Computed values

Within HSE06 + spin-orbit coupling, free carriers (electrons) in YAg(CO3)2 [C2/c] is found to have a maximum power factor divided by relaxation time at 300 K of 3.8 ×10¹⁰ W/(m K² s), a maximum power factor divided by relaxation time at 600 K of 10 ×10¹⁰ W/(m K² s) and a maximum power factor divided by relaxation time at 900 K of 18 ×10¹⁰ W/(m K² s). Hole transport in Nb3TeI7 [P3m1] was studied in HSE06 + spin-orbit coupling, where its maximum power factor divided by relaxation time at 300 K equals 6.2 ×10¹⁰ W/(m K² s), its maximum power factor divided by relaxation time at 600 K equals 9.7 ×10¹⁰ W/(m K² s) and its maximum power factor divided by relaxation time at 900 K equals 11 ×10¹⁰ W/(m K² s). Free carriers (electrons) in AuIn5S8 [F-43m] was studied in HSE06 + spin-orbit coupling, where its maximum power factor divided by relaxation time at 300 K equals 1.4 ×10¹⁰ W/(m K² s), its maximum power factor divided by relaxation time at 600 K equals 3.8 ×10¹⁰ W/(m K² s) and its maximum power factor divided by relaxation time at 900 K equals 6.8 ×10¹⁰ W/(m K² s). Within HSE06 + spin-orbit coupling, electrons in Ag3NbS4 [P-43m] is found to have a maximum power factor divided by relaxation time at 300 K of 14 ×10¹⁰ W/(m K² s), a maximum power factor divided by relaxation time at 600 K of 25 ×10¹⁰ W/(m K² s) and a maximum power factor divided by relaxation time at 900 K of 27 ×10¹⁰ W/(m K² s). Electrons in ilmenite-type MgSnO3 [R-3] was studied in r2SCAN + spin-orbit coupling, where its maximum power factor divided by relaxation time at 300 K equals 2.3 ×10¹⁰ W/(m K² s), its maximum power factor divided by relaxation time at 600 K equals 6.4 ×10¹⁰ W/(m K² s) and its maximum power factor divided by relaxation time at 900 K equals 12 ×10¹⁰ W/(m K² s). Within HSE06 + spin-orbit coupling, electrons in Sr2Cu2S3 [C2/m] is found to have a maximum power factor divided by relaxation time at 300 K of 7.1 ×10¹⁰ W/(m K² s), a maximum power factor divided by relaxation time at 600 K of 19 ×10¹⁰ W/(m K² s) and a maximum power factor divided by relaxation time at 900 K of 31 ×10¹⁰ W/(m K² s). Free carriers (electrons) in CdAsP [I212121] was studied in HSE06 + spin-orbit coupling, where its largest ratio of power factor to scattering time at 300 K with a thermopower of at least 100 μV/K in magnitude equals 4.7 ×10¹⁰ W/(m K² s). Hole transport in KCd(NO2)3 [R3] was studied in r2SCAN + spin-orbit coupling, where its maximum power factor divided by relaxation time at 300 K equals 26 ×10¹⁰ W/(m K² s), its maximum power factor divided by relaxation time at 600 K equals 45 ×10¹⁰ W/(m K² s) and its maximum power factor divided by relaxation time at 900 K equals 58 ×10¹⁰ W/(m K² s). Within r2SCAN + spin-orbit coupling, free carriers (electrons) in NaDyS2 [R-3m] is found to have a maximum power factor divided by relaxation time at 300 K of 12 ×10¹⁰ W/(m K² s), a maximum power factor divided by relaxation time at 600 K of 34 ×10¹⁰ W/(m K² s) and a maximum power factor divided by relaxation time at 900 K of 62 ×10¹⁰ W/(m K² s). Within HSE06 + spin-orbit coupling, electrons in Zn3Sb2 [C2/m] is found to have a largest ratio of power factor to scattering time at 600 K with a thermopower of at least 100 μV/K in magnitude of 6.6 ×10¹⁰ W/(m K² s). Within HSE06 + spin-orbit coupling, free carriers (electrons) in Cu2MgSiTeSe3 [Cm] is found to have a largest ratio of power factor to scattering time at 300 K with a thermopower of at least 100 μV/K in magnitude of 1.6 ×10¹⁰ W/(m K² s), a largest ratio of power factor to scattering time at 600 K with a thermopower of at least 100 μV/K in magnitude of 7.6 ×10¹⁰ W/(m K² s) and a largest ratio of power factor to scattering time at 900 K with a thermopower of at least 100 μV/K in magnitude of 25 ×10¹⁰ W/(m K² s). Within r2SCAN + spin-orbit coupling, electrons in ScP3O9 [Cc] (remark: The electrons are so heavy that they may hop rather than move in bands, which the calculation assumes) is found to have a maximum power factor divided by relaxation time at 300 K of 4.6 ×10¹⁰ W/(m K² s), a maximum power factor divided by relaxation time at 600 K of 4.2 ×10¹⁰ W/(m K² s) and a maximum power factor divided by relaxation time at 900 K of 3.5 ×10¹⁰ W/(m K² s). Hole transport in PbTe2 [Pa-3] was studied in r2SCAN + spin-orbit coupling (remark: The undoped crystal's own electrons and holes change the coefficient by 10 μV/K or more up to 10¹⁹ per cm³ at 300 K, up to 10¹⁹ at 600 K and up to 10²⁰ at 900 K, and the second set's often at heavier doping and lower temperature too. Those values hang on the gap, and on giving electrons and holes the same relaxation time. r2SCAN can close a real gap. HSE06 gives these bands no gap), where its largest ratio of power factor to scattering time at 300 K with a thermopower of at least 100 μV/K in magnitude equals 1.7 ×10¹⁰ W/(m K² s), its largest ratio of power factor to scattering time at 600 K with a thermopower of at least 100 μV/K in magnitude equals 5.8 ×10¹⁰ W/(m K² s) and its largest ratio of power factor to scattering time at 900 K with a thermopower of at least 100 μV/K in magnitude equals 13 ×10¹⁰ W/(m K² s). Hole transport in α-magnesium orthogermanate was studied in r2SCAN + spin-orbit coupling, where its maximum power factor divided by relaxation time at 300 K equals 13 ×10¹⁰ W/(m K² s), its maximum power factor divided by relaxation time at 600 K equals 23 ×10¹⁰ W/(m K² s) and its maximum power factor divided by relaxation time at 900 K equals 26 ×10¹⁰ W/(m K² s). Free carriers (electrons) in gamma-bismuth tungsten oxide was studied in HSE06 + spin-orbit coupling, where its maximum power factor divided by relaxation time at 300 K equals 6.0 ×10¹⁰ W/(m K² s), its maximum power factor divided by relaxation time at 600 K equals 14 ×10¹⁰ W/(m K² s) and its maximum power factor divided by relaxation time at 900 K equals 22 ×10¹⁰ W/(m K² s). Within HSE06 + spin-orbit coupling, hole transport in strontium hydride chloride [P4/nmm] (remark: The holes are so heavy that they may hop rather than move in bands, which the calculation assumes) is found to have a maximum power factor divided by relaxation time at 300 K of 12 ×10¹⁰ W/(m K² s), a maximum power factor divided by relaxation time at 600 K of 20 ×10¹⁰ W/(m K² s) and a maximum power factor divided by relaxation time at 900 K of 25 ×10¹⁰ W/(m K² s).